[PBEsol] chalcopyrite AIS [I-42d]: conventional cell volume (Z = 4) = 381.6 Å³
[r²SCAN] SrMg2V2O8 [R3m]: conventional cell volume (hexagonal axes, 39 atoms) = 486.1 Å³, volume per atom = 12.46 Å³